First-principles data

crystal  space group  functional  result
trigonal ordered K1.5Na0.5CuH3  P-3m1, No. 164  r2SCAN shifted to the HSE06 gap  refractive index n (λ → ∞) 1.76; high-frequency dielectric constant 3.08; refractive index at 589 nm 1.84; long-wavelength birefringence 0.012; optical birefringence at 589 nm 0.006; photon energy at which the direct absorption coefficient reaches 1 μm⁻¹ 3.01 eV
orthorhombic HgNaCsSe2  Cmme, No. 67  r2SCAN+rVV10 shifted to the HSE06 gap  refractive index n (λ → ∞) 2.17; high-frequency dielectric constant 4.72; refractive index at 589 nm 2.31; long-wavelength birefringence 0.251; optical birefringence at 589 nm 0.311; Abbe no. 11
Rb4OsO4  I4/m  r2SCAN shifted to the HSE06 gap  refractive index n (λ → ∞) 1.89; high-frequency dielectric constant 3.56; refractive index at 589 nm 1.96; long-wavelength birefringence 0.158; optical birefringence at 589 nm 0.172; photon energy at which the direct absorption coefficient reaches 1 μm⁻¹ 2.90 eV
rhombohedral CdTl2GeBr6  R3, No. 146  r2SCAN+rVV10 shifted to the HSE06 gap  refractive index n (λ → ∞) 2.27; high-frequency dielectric constant 5.16; refractive index at 589 nm 2.43; long-wavelength birefringence 0.050; optical birefringence at 589 nm 0.056; photon energy at which the direct absorption coefficient reaches 1 μm⁻¹ 3.00 eV
triclinic C14H15O22S4Sc3  P-1, No. 2  r2SCAN+rVV10 shifted to the HSE06 gap  refractive index n (λ → ∞) 1.74; high-frequency dielectric constant 3.04; refractive index at 589 nm 1.78; long-wavelength birefringence 0.230; optical birefringence at 589 nm 0.262; Abbe no. 28
CsScMo2O8  P-3m1  r2SCAN shifted to the HSE06 gap  refractive index n (λ → ∞) 1.81; high-frequency dielectric constant 3.27; refractive index at 589 nm 1.85; long-wavelength birefringence 0.026; optical birefringence at 589 nm 0.026; Abbe no. 29
tetragonal ordered AlSb0.5As0.5  P-4m2, No. 115  r2SCAN+rVV10 shifted to the HSE06 gap  refractive index n (λ → ∞) 3.02; high-frequency dielectric constant 9.14; refractive index at 589 nm 3.37; long-wavelength birefringence 0.037; optical birefringence at 589 nm 0.025; photon energy at which the direct absorption coefficient reaches 1 μm⁻¹ 1.72 eV
tetragonal YGdNa2O4  I-4m2, No. 119  r2SCAN shifted to the HSE06 gap  refractive index n (λ → ∞) 1.84; high-frequency dielectric constant 3.40; refractive index at 589 nm 1.87; long-wavelength birefringence 0.033; optical birefringence at 589 nm 0.035; Abbe no. 40
triclinic C12H22CdN4O14  P-1, No. 2  r2SCAN+rVV10 shifted to the HSE06 gap  refractive index n (λ → ∞) 1.68; high-frequency dielectric constant 2.81; refractive index at 589 nm 1.71; long-wavelength birefringence 0.321; optical birefringence at 589 nm 0.364; Abbe no. 26
CsRuH2F8  C2/m  r2SCAN shifted to the HSE06 gap  refractive index n (λ → ∞) 1.52; high-frequency dielectric constant 2.30; refractive index at 589 nm 1.54; long-wavelength birefringence 0.056; optical birefringence at 589 nm 0.060; Abbe no. 31
monoclinic ErDyRb2Se4  P2/m, No. 10  r2SCAN+rVV10 shifted to the HSE06 gap  refractive index n (λ → ∞) 2.27; high-frequency dielectric constant 5.15; refractive index at 589 nm 2.41; long-wavelength birefringence 0.103; optical birefringence at 589 nm 0.143; photon energy at which the direct absorption coefficient reaches 1 μm⁻¹ 3.50 eV
CsTaSBr4  C2  r2SCAN+rVV10 shifted to the HSE06 gap  refractive index n (λ → ∞) 2.08; high-frequency dielectric constant 4.32; refractive index at 589 nm 2.18; long-wavelength birefringence 0.099; optical birefringence at 589 nm 0.119; Abbe no. 13
dittmarite-type NH4CoPO4·H2O  -  r2SCAN+U+rVV10 shifted to the HSE06 gap  refractive index n (λ → ∞) 1.62; high-frequency dielectric constant 2.64; refractive index at 589 nm 1.64; long-wavelength birefringence 0.031; optical birefringence at 589 nm 0.032; Abbe no. 65
monoclinic NpMgLi2Se4  P2/m, No. 10  r2SCAN shifted to the HSE06 gap  refractive index n (λ → ∞) 2.53; high-frequency dielectric constant 6.39; refractive index at 589 nm 2.86; long-wavelength birefringence 0.175; optical birefringence at 589 nm 0.254; photon energy at which the direct absorption coefficient reaches 1 μm⁻¹ 2.19 eV
triclinic C17H19N  P-1, No. 2  r2SCAN+rVV10 shifted to the HSE06 gap  refractive index n (λ → ∞) 1.73; high-frequency dielectric constant 3.00; refractive index at 589 nm 1.77; long-wavelength birefringence 0.185; optical birefringence at 589 nm 0.204; Abbe no. 30
tetragonal KLu(C2O4)2·4H2O  I4_1/a, No. 88  r2SCAN+rVV10 shifted to the HSE06 gap  refractive index n (λ → ∞) 1.56; high-frequency dielectric constant 2.44; refractive index at 589 nm 1.58; long-wavelength birefringence 0.005; optical birefringence at 589 nm 0.008; Abbe no. 55